DFT results

At the r2SCAN level, 121Sb Mössbauer spectroscopy of AgSb₃S₆ (P2₁/m) shows a mean isomer shift δ with respect to InSb of -4.22 mm/s.
According to r2SCAN+rVV10, 121Sb Mössbauer spectroscopy of zinc tin antimonide Zn₂SnSb₃ (Cc) has a mean isomer shift δ with respect to InSb of -0.12 mm/s.
At the r2SCAN+rVV10 level, the 121Sb Mössbauer spectrum of RhIrSb6 (C2/m) shows a mean isomer shift δ with respect to InSb of -0.20 mm/s.
At the r2SCAN+rVV10 level, 121Sb Mössbauer spectroscopy of GeSb₄S₇ (P2₁/m) shows a mean isomer shift δ with respect to InSb of -5.78 mm/s.
According to r2SCAN, 121Sb Mössbauer spectroscopy of zirconium titanium platinum antimonide ZrTi₂Pt₄Sb₄ (I-42m) has a mean isomer shift δ with respect to InSb of 1.80 mm/s.
At the r2SCAN level, 121Sb Mössbauer spectroscopy of titanium chromium antimonide Ti₁₀CrSb₅ (I422) shows a mean isomer shift δ with respect to InSb of 2.34 mm/s.
According to r2SCAN, the 121Sb Mössbauer spectrum of HfZrIr2Sb2 (Pm) has a mean isomer shift δ with respect to InSb of 2.71 mm/s.
According to r2SCAN, 121Sb Mössbauer spectroscopy of hafnium zirconium palladium antimonide Hf₂ZrPd₄Sb₄ (I-42m) has a mean isomer shift δ with respect to InSb of 1.82 mm/s.
According to r2SCAN, 121Sb Mössbauer spectroscopy of strontium calcium rhodium antimonide Sr₂CaRh₄Sb₃ (P-4m2) has a mean isomer shift δ with respect to InSb of 1.93 mm/s.
According to r2SCAN, 121Sb Mössbauer spectroscopy of scandium zirconium titanium antimonide ScZrTi₂Sb₂ (I4mm) has a mean isomer shift δ with respect to InSb of 2.31 mm/s.